Calculated properties

formula & space group & system & theory & remark & result \\
\hline
ZnSe2O5 & #60 & interstitial Li atom, in equilibrium with the phases into which the crystal would decompose & r2SCAN with HSE06 band edges & further charges may be stable & defect formation energy at the valence band maximum (q = +1) -0.73 eV \\
W7Mo5 & #12 & - & r²SCAN & - & density of electronic states at εF 0.41 per eV per atom \\
Sr2ZnPN & #11 & - & r2SCAN with spin–orbit coupling & - & intrinsic conductivity per unit relaxation time (σ/τ) at T = 600 K 0.00011 ×10¹⁸ per Ω m s; intrinsic conductivity per unit relaxation time (σ/τ) at T = 900 K 0.0091 ×10¹⁸ per Ω m s \\
Zn4InGaO7 & #194 & neutral O vacancy, site 4e at 0 0 0.11, O-rich & r²SCAN & - & formation energy before relaxation 4.53 eV; change in total magnetization 0.0 μ_B \\
Nd2B5 & #15 & - & r²SCAN & - & Nd 5d projected DOS at the Fermi level (states/eV per Nd atom) 0.54; B 2p projected DOS at the Fermi level (states/eV per B atom) 0.10 \\
zircon-type SmAsO4 & - & - & r²SCAN & - & formation energy from the elements -2.60 eV per atom \\
Li2RaSnSe4 (100) surface & #121 & 7.1 Å film & GGA-PBEsol & - & calculated lowest direct band-gap energy E_dir 2.067 eV \\
SiGe(110) covered by titanium dioxide (112) (I41/amd) & - & - & r2SCAN+rVV10 with HSE06 band edges & - & Ev(TiO2) - Ev(SiGe) -3.29 eV; Ec(TiO2) - Ec(SiGe) -0.71 eV \\
SrNiGe2 (001) surface & #63 & outermost layer SrNiGe2, subsurface SrNiGe2 & r²SCAN & - & surface energy γ 0.96 J/m^2 \\
Sm3MnAlS7 & #173 & - & r²SCAN & - & √⟨u_c²⟩ of S at 298 K 0.090 Å; square root of the mean-square displacement (MSD) of S along an axis normal to c at 298 K 0.089 Å \\
MgHfN2 & R-3m & - & r²SCAN & - & Fröhlich coupling constant α for electrons 0.991; polaron binding energy for electrons 79 meV; polaron mass for electrons 0.45 m_0 \\
BaCa3(CO3)4 & R32 & - & HSE & - & calculated band gap Eg 6.72 eV \\
Hg3Zn5S8 & #6 & neutral Hg vacancy (site 3 of 3), 32-atom cell, from the pure elements & GGA-PBEsol & doubtful & formation energy E_f 2.50 eV \\
Sc3ZrO6 & #11 & at 300 K & r²SCAN & - & cubic-to-harmonic force ratio in percent at classical thermal displacements 14; percentage contribution of four-phonon processes to the scattering of heat-carrying phonons 3; percentage of lattice thermal conductivity from wave-like tunnelling 6 \\
Rb3AgHg2F9 & #164 & - & r²SCAN & - & magnitude of the Ag spin magnetic moment with spin-orbit coupling 0.46 μ_B \\
Ra2YbPuO6 & #225 & - & r2SCAN+U & - & magnetization M 0.00 μB per atom \\